DFT results

We ran PET-OMat-S (machine-learned potential) on AuGa (P6̄m2, #187) and found that its unit cell volume (2 atoms) is 39.86 Å³.